LaPd$_{6}$Pt$_{6}$ (space group Immm) by r2SCAN => number of electrons in occupied 5d states per Pt atom 8.9, normalized first moment of the occupied Pt 5d projected density of states about E$_{F}$ -3.32 eV